| crystal | symmetry | functional | result |
|---|---|---|---|
| V$_3$CrMn$_2$ | P4/mmm | r2SCAN meta-GGA | net magnetization 0.13 T; spin polarization of the density of states at the Fermi level -47 % |
| BaCa$_4$Zn | P4/mmm | r2SCAN meta-GGA | net magnetization 0.004 T; spin polarization of the density of states at the Fermi level -7 % |
| Ni$_3$PoO$_6$ | R3 | r²SCAN+U | net magnetization 0.21 T |
| NiRh$_6$Ga | C2/m | r2SCAN meta-GGA | net magnetization 0.18 T; spin polarization of the density of states at the Fermi level -6 % |
| Ca$_2$CuRuO$_6$ | P2$_1$/c | r²SCAN+U | net magnetization 0.10 T |
| MgPaUO6 | P-31c | r2SCAN meta-GGA | net magnetization 0.096 T |
| CsBaTiF$_6$ | Imma | r²SCAN+U | net magnetization 0.067 T |
| SrMn3Ge2 | P63/mmc | r2SCAN meta-GGA | net magnetization 0.34 T; spin polarization of the density of states at the Fermi level 4 % |